- karrooite (magnesium dititanate) (Cmcm): rigid-ion Morse (force field) unit-cell volume (32 atoms) 372.8 Å³